[hybrid DFT (HSE06)] cation-ordered orthorhombic zinc titanium nitride: computed direct gap E_g^dir = 3.98 eV
[hybrid DFT (HSE06)] cesium perchlorate in I4_1/amd, no. 141: computed direct gap E_g^dir = 7.70 eV
[hybrid DFT (HSE06)] strontium iodide in Pnma, no. 62: computed direct gap E_g^dir = 4.67 eV
[r²SCAN+U] manganese orthogermanate in I-42d, no. 122: computed direct gap E_g^dir = 2.37 eV